Task: estimate the r2SCAN meta-GGA result for hcp Zr.
Answer: unit cell volume (2 atoms) 47.02 Å³ and volume per atom 23.51 Å³